PBEsol run on tetragonal strontium copper manganese germanide (SrCuMnGe2) (I-4m2, no. 119), under uniaxial strain of +3% in the [001] direction, other dimensions fixed finished: DOS within ~0.2 eV of EF = 0.538 states/eV per atom, DOS spin polarization near EF = -4.76 %, maximum spin magnetic moment on a single atom = 3.204 Bohr magnetons, magnetocrystalline anisotropy energy (MAE, easy axis positive) = -0.009 meV per atom, E_MCA/V (easy axis positive) = -0.074 MJ/m³, mL (most magnetic element) = 0.013 Bohr magnetons
PBEsol run on tetragonal intermetallic Cr2Mn3Al (P4/mmm, no. 123) finished: DOS within ~0.2 eV of EF = 0.701 states/eV per atom
sX-LDA run on BaY2Si6 (R-3m) (remark: doubtful) finished: DOS within ~0.2 eV of EF = 0.452 states/eV per atom
HSE06 run on Ni3Cu2Ga (P-3m1), (10-10) surface, 10.3 Å film finished: DOS within ~0.2 eV of EF = 0.248 states/eV per atom
HSE06 run on rhombohedral Ga3Al2N2Sb3 (R3m, no. 160) finished: DOS within ~0.2 eV of EF = 0.156 states/eV per atom
r2SCAN run on ZrTiSi, (001) film, about 7 Å thick (on the ordered crystal's own axes), with Hf for the outermost Zr finished: DOS within ~0.2 eV of EF = 0.911 states/eV per atom
rVV10 run on monoclinic titanium niobium selenide (TiNbSe4) (P2/m, no. 10), +2% biaxial strain parallel to (001), zero out-of-plane strain finished: DOS within ~0.2 eV of EF = 0.594 states/eV per atom, energy relative to the unstrained structure = 7.696 meV per atom, average of the two in-plane principal stresses (tension taken as positive) = 2.559 GPa
MS-PBEl run on trigonal potassium titanium nitride (K2TiN2) (P-3m1, no. 164), (0001) in-plane biaxial strain of -1.2% finished: DOS within ~0.2 eV of EF = 0.447 states/eV per atom
WC run on Ti2CGe MAX phase (P63/mmc), +1.5% biaxial strain in the (10-10) plane finished: DOS within ~0.2 eV of EF = 0.408 states/eV per atom, energy relative to the unstrained structure = 6.284 meV per atom, average of the two in-plane principal stresses (tension taken as positive) = 5.036 GPa
PBEsol run on tetragonal intermetallic Lu2IrCo (P4/mmm, no. 123) finished: DOS within ~0.2 eV of EF = 0.409 states/eV per atom, Fermi velocity averaged over the Fermi surface = 4.693 10⁵ m/s, DOS spin polarization near EF = 28.23 %, maximum spin magnetic moment on a single atom = 0.545 Bohr magnetons
PBEsol+SOC run on tetragonal vanadium ruthenium germanide (VRu4Ge3) (I4/mmm, no. 139) finished: DOS within ~0.2 eV of EF = 0.506 states/eV per atom, maximum spin magnetic moment on a single atom = 0.809 Bohr magnetons, magnitude of the largest atomic orbital magnetic moment = 0.002 Bohr magnetons
SCAN run on orthorhombic intermetallic Ti3Hf (Amm2, no. 38) finished: DOS within ~0.2 eV of EF = 0.925 states/eV per atom, Fermi velocity averaged over the Fermi surface = 2.859 10⁵ m/s
PBEsol run on orthorhombic intermetallic TiMoCo (Imm2, no. 44) finished: DOS within ~0.2 eV of EF = 1.109 states/eV per atom, Fermi velocity averaged over the Fermi surface = 2.398 10⁵ m/s, arithmetic mean of the Voigt and Reuss shear moduli = 63.78 GPa, VRH Young's modulus = 174.1 GPa, Poisson's ratio (Voigt–Reuss–Hill average) = 0.365, vL (polycrystal) = 6.029 km s⁻¹
LDA (VWN) run on hcp Co (P6_3/mmc, no. 194), (0001)-oriented surface, film thickness 17.9 Å finished: DOS within ~0.2 eV of EF = 0.898 states/eV per atom, DOS spin polarization near EF = -60.10 %, maximum spin magnetic moment on a single atom = 1.700 Bohr magnetons
r2SCAN+D3(BJ) run on monoclinic Hf3S2Se3Te (Cm, no. 8), lattice fixed to that of Mo3S2Se3Te finished: DOS within ~0.2 eV of EF = 0.438 states/eV per atom
vdW-DF2 run on orthorhombic intermetallic Ta7Mo (Cmmm, no. 65) finished: DOS within ~0.2 eV of EF = 1.190 states/eV per atom